Calculated properties

| Formula | Space group | Theory | Result |
|---|---|---|---|
| Sb2B3N3P2 | R3m | rev-vdW-DF2 | conventional cell volume (hexagonal axes) 364.6 Å³; number of atoms in the cell 30 |
| La2Pd3ZnSb4 | P-4m2 | DFT-r2SCAN | unit-cell volume 231.2 Å³; number of atoms in the cell 10 |
| AgBiCoF6 | P-31c | r²SCAN+U | volume of the unit cell (Z = 2) 276.1 Å³ |
| TlV(SO4)2 | P-3 | r²SCAN+U | volume of the conventional unit cell 170.0 Å³; number of formula units Z 1 |
| TiTaVC2 | C2 | DFT-HSE06 | unit-cell volume (Z = 2) 118.4 Å³; volume per atom 11.84 Å³ |
| AuInTe2 | I-42m | PET-MAD-S 1.6+D3(BJ) (machine-learned potential) | unit cell volume (16 atoms) 523.0 Å³ |
| Al2NP | R3m | vdW-DF2 | unit cell volume (hexagonal axes, Z = 3) 190.9 Å³ |
| Cd3SeTe2 | P3m1 | PBE+D3 | unit cell volume 198.7 Å³; number of atoms in the cell 6; volume per atom 33.11 Å³ |
| LaRu4B4 | P42/nmc | DFT-r2SCAN | unit cell volume (Z = 2) 216.2 Å³; volume per atom 12.01 Å³ |
| Be3Zn3TeSe5 | Cm | DFT-HSE06 | volume of the conventional unit cell 503.3 Å³; number of formula units Z 2 |
| Zn3BeS4 | I-42m | DFT-HSE06 | cell volume V (16 atoms) 294.1 Å³ |
| AgCr2Se4 | R-3m | DFT-r2SCAN | cell volume V (hexagonal axes, 42 atoms) 948.8 Å³ |
| CoNi5Mg2C2 | I4/mmm | DFT-PBEsol | volume of the unit cell (20 atoms) 213.6 Å³ |
| CdAl10O16 | R3m | DFT-r2SCAN | cell volume V (hexagonal axes, 81 atoms) 774.4 Å³ |
| Ta2WMo6 | C2/m | EAM (force field) | volume of the conventional unit cell 289.9 Å³; number of formula units Z 2 |
| Hf3V2N5 | R-3m | DFT-PBE | conventional cell volume (hexagonal axes, 30 atoms) 317.8 Å³ |